According to PBEsol, zinc-blende InSb has a bulk modulus of 43 GPa. Experimentally, it has a bulk modulus of 47 GPa (zincblende).
According to PBEsol, AlCu (space group R3̄m, rhombohedral) has a bulk modulus of 120 GPa.
At the r²SCAN+rVV10 level, marcasite-type RuTe₂ (space group Pnnm, orthorhombic) shows a bulk modulus of 120 GPa.
At the MACE-MPA-0 (machine-learned potential) level, Ta₂NbN₃ (space group P6̄, hexagonal) shows a bulk modulus of 362 GPa.
According to r²SCAN+rVV10, BaZnCl₄ (space group I4₁/a, tetragonal) has a bulk modulus of 35 GPa.
According to r²SCAN+rVV10, HgBr₂ (space group Cmc2₁, orthorhombic) has a bulk modulus of 12 GPa.
According to PBE, Be₂PN₃ (space group Cmc2₁, orthorhombic) has a bulk modulus of 217 GPa.
At the PET-OMAD-S (machine-learned potential) level, rock-salt YS shows a bulk modulus of 96 GPa. Experimentally, it has a bulk modulus of 96.95 GPa.
According to r2SCAN, Lu₂RuTe₂ (space group I4̄2d, tetragonal) has a bulk modulus of 83 GPa.
According to PBE+D3(BJ), 2H-SnS₂ (space group P3̄m1, trigonal) has a bulk modulus of 36 GPa. Measurements on it find a bulk modulus of 29 GPa (berndtite, single crystal, isothermal, linear P-V fit to 5 GPa, static compression).
At the PBEsol level, PdIn (space group Pm-3m) shows a bulk modulus of 136 GPa.
According to Stillinger-Weber (force field), ordered Zn₀.₅Hg₀.₅Se₀.₅Te₀.₅ (space group R3m, rhombohedral) has a bulk modulus of 56 GPa.